Simulation summary

At the r²SCAN level, PaRuB4 [Cmmm] shows a L* value of 73, an a* coordinate in CIELAB color space of 1, a b* coordinate in CIELAB colour space of -1 and a CIELAB chroma C* of 1.

At the DD-RSH-CAM level, a Cl-for-S substitution (ClS) in monoclinic RbBS3 [P2_1/c] (site 4e at 0.06 0.7 0.87) shows an E(+/−) - E_VBM of 2.29 eV and an E_CBM - E(+/−) of 2.38 eV.

At the r²SCAN level, tetragonal Pt7AlSi2 [I4/mmm] shows a L* value of 81, an a* coordinate in CIELAB color space of -1, a b* coordinate in CIELAB colour space of 1 and a CIELAB chroma C* of 2.

According to r²SCAN, HfZr3O8 [P-1] has an averaged Hf self-IFC of 366 N/m, an averaged Zr self-IFC of 361 N/m and an averaged O self-IFC of 217 N/m.

At the r²SCAN level, tetragonal MgIn2GeN4 [I-42m] shows a Ge 4p PDOS per atom integrated over occupied states of 1.3, a germanium 4p band centre (filled states only, valence band top at zero) of -3.75 eV, a N 2p PDOS per atom integrated over occupied states of 4.4 and a nitrogen 2p band centre (filled states only, valence band top at zero) of -2.20 eV.

According to r²SCAN, orthorhombic Ta14NbAl [Cmmm] has a resistivity–mean free path product along the worst axis of 14.6 ×10⁻¹⁶ Ω m².

According to r²SCAN, tetragonal ZnIrTaO6 [P4_2nm] has a F_vib including zero-point energy at 50 K of 67 meV/atom, a F_vib including zero-point energy at 100 K of 66 meV/atom, a F_vib including zero-point energy at 200 K of 57 meV/atom, a F_vib including zero-point energy at 298 K of 40 meV/atom, a F_vib including zero-point energy at 600 K of -46 meV/atom and a F_vib including zero-point energy at 1000 K of -216 meV/atom.

At the r²SCAN level, FePt15Zn4 [P4/mmm] shows a density of states at the Fermi level with spin-orbit coupling of 0.85 per eV per atom and an E_coh with spin-orbit coupling of 4.72 eV per atom.

According to r²SCAN, the tetragonal CaYCu4Si4(103) surface [P4/mmm] (outermost layer 2 Cu, subsurface 2 Si) has an E_vac − E_F of 3.99 eV.

At the DFT-LDA level, tetragonal La2ScZn [P4mm] (remark: doubtful: it includes the strain energy of another functional's geometry) shows a heat of formation of -0.09 eV per atom.

At the r²SCAN level, a neutral vacancy on the Ag sublattice (VAg) (5-fold site) in tetragonal La2Ag3InAl4 [P-4m2] (30-atom cell) shows a density of electronic states g(E) within roughly 0.4 eV on either side of the Fermi level of 0.463 states/eV per atom.

According to r2SCAN with HSE06 band edges, a N-for-S substitution (NS) in monoclinic Mg5CdS6 [C2/m] (site 8j at 0.24 0.17 0.25, in the growth that favours it most) has a ΔH_f (E_F = E_VBM + E_g/2) of 2.14 eV.